Calculated properties

Formula  Space group  Theory  Result
tungsten iridium boride (W2Ir3B5)  Amm2  r²SCAN+rVV10  mass per unit volume 15.42 g cm⁻³; E_compound − E_competing phases 168 meV per atom; energy of cohesion 7.32 eV per atom; density of states at the Fermi energy 0.18 per eV per atom
La-Pt-Sn compound LaPtSn2  Cmcm  r²SCAN  absorption cross section per unit volume of a small sphere in water from 400 to 700 nm 13 μm²/μm³; absorption cross section per unit volume of a small sphere in water from 700 to 1350 nm 5.8 μm²/μm³
Ir2InSi  P2/m  r²SCAN  principal component of the electric field gradient at the indium site -19.8 ×10²¹ V/m²; (Vxx − Vyy)/Vzz at the In site 0.93; absolute value of the nuclear quadrupole coupling constant of indium 369 MHz; In NQR frequency ν_NQR (highest line) 57.0 MHz; principal component of the electric field gradient at the silicon site -1.59 ×10²¹ V/m²
MgLa2GeO6  R-3  GGA-PBEsol  conduction-band effective mass 2.24 m0